Simulation summary

Formula; Symmetry; Case; Functional; Remark; Result
cubic MgHfPtZn; F-43m; +1.5% biaxial strain in the (001) plane; MACE-MPA-0 (machine-learned potential); -; "energy relative to the unstrained cell 3.537 meV/atom; mean in-plane stress, positive in tension 2.205 GPa"
P63/mmc Zr2InN(0001) on P3121 GeO2(10-10); -; -; r2SCAN+rVV10 with HSE06 band edges; this method failed a lab check: a barrier's change between two metals on one substrate; "electron barrier 1.33 eV; hole barrier 4.10 eV"